Calculations on Pb6SiO8 (space group F-43m) with a search for surface states (r²SCAN) (remark: the crystal distorts in a learned potential) yield a computed in-gap extent of unoccupied surface states below the bulk CBM of 0.00 eV, a computed extent of occupied surface states into the band gap of 0.08 eV and a computed total in-gap energy width of surface states of 0.08 eV.
Calculations on GaAl3N4 (space group Cm) with a search for surface states (r²SCAN) (remark: may differ on a face or cut of like energy) yield a computed in-gap extent of unoccupied surface states below the bulk CBM of 0.83 eV, a computed extent of occupied surface states into the band gap of 0.35 eV and a computed total in-gap energy width of surface states of 1.18 eV.